We ran r2SCAN+rVV10 with HSE06 band edges on a Cd vacancy in CdCsSe₃Y in Cmcm (remark: further charges may be stable) and found that its unpaired electrons (charge +2) is 0.00, its unpaired electrons (charge 0) is 0.00, its unpaired electrons (charge -1) is 1 and its unpaired electrons (charge -2) is 0.00.
When Mg3Ti2O7 in Cmc21 is calculated with DFT (r2SCAN), the rms displacement at 298 K (O, a) is 0.078 Å, the rms displacement at 298 K (O, b) is 0.075 Å and the rms displacement at 298 K (O, c) is 0.076 Å.